Calculated properties

According to r²SCAN, PaSc2Fe (Cmcm) has a conventional cell volume (Z = 4) of 339.4 Å³.
At the r²SCAN level, NbTaInC (P-3m1, trigonal) shows a volume of the conventional unit cell of 125.3 Å³ and a number of formula units Z of 2.
According to vdW-DF2, MoN (P63/mmc) has a cell volume V (Z = 4) of 87.07 Å³.
At the rVV10 level, C4H10Se (P1, triclinic) shows a volume of the conventional unit cell (30 atoms) of 277.3 Å³.
According to GGA-PBE, VFe6Ge6 (P6/mmm, hexagonal) has a volume of the conventional unit cell (Z = 1) of 174.3 Å³.
According to r²SCAN, PbAl2ZrO6 (I-42m) has a volume of the unit cell of 206.9 Å³, a number of formula units Z of 2 and a volume per atom of 10.35 Å³.
At the PBE+D3(BJ) level, RuOCl2 (Immm, orthorhombic) shows a unit cell volume (8 atoms) of 147.0 Å³.
At the WC level, K2CdZnBi2 (P-6m2, hexagonal) shows a volume of the unit cell of 205.4 Å³, a number of formula units Z of 1 and a volume per atom of 34.23 Å³.